Simulation summary

RbMg2Cd2As3 (space group R-3m, #166)
functional: r²SCAN+rVV10
in-plane electron effective mass m*ab: 0.067 m₀
me* along c: 0.18 m₀

CsCl-type CoSi (space group Pm-3m, #221)
functional: r2SCAN
imaginary part of the dielectric constant due to interband transitions at 3 eV: 16
imaginary part of the dielectric constant due to interband transitions at 5 eV: 8.2

post-perovskite Fe2O3 (space group Cmcm, #63)
functional: spin-polarised G0W0@HSE06
HSE06+G0W0 offset of the lowest empty d level above the conduction band minimum: 0.00 eV

C26H39Cl2DyN2O4 (space group C2, #5)
functional: r²SCAN+rVV10
conduction-band effective mass at 17° from [10−1]: 40 m₀

Ba3WO6 (space group Fm-3m, #225), Ba 3d5/2
functional: HSE06
core-level binding energy referenced to the VBM: 773.79 eV

GeCl4 (space group P2_1/c, #14)
functional: r²SCAN+rVV10
bulk modulus K: 8 GPa

ScNi6In6 (space group Immm)
functional: r2SCAN
on-site magnetic moment m_Sc: 0.04 μB

Hf2Zr2C3 (space group C2/c)
functional: r2SCAN
formation energy from the elements: -0.96 eV per atom

SrLuAgS3 (space group C2/m, #12)
functional: r2SCAN
cell volume per atom: 22.6 Å^3/atom

Ba2Ni3P3 (space group Immm, #71)
functional: r2SCAN
electronic density of states near the Fermi level (within about 0.4 eV): 0.558 states/eV per atom
spin polarisation near the Fermi level: -4.95 %

Ba2CuAu6Si (space group R-3m)
functional: r2SCAN
main component Vzz of the EFG tensor at Ba: -1.35 ×10²¹ V/m²
electric field gradient asymmetry η at the barium nucleus: 0.02
abs(CQ) for Ba: 7.72 MHz
highest nuclear quadrupole resonance frequency of barium: 3.86 MHz
main component Vzz of the EFG tensor at Cu: -2.97 ×10²¹ V/m²
electric field gradient asymmetry η at the copper nucleus: 0.00

anti-Ruddlesden–Popper Ca4As2O
functional: HSE06
computed minimum vertical gap between the valence and conduction bands: 2.19 eV
computed electronic band gap Eg with SOC included: 1.84 eV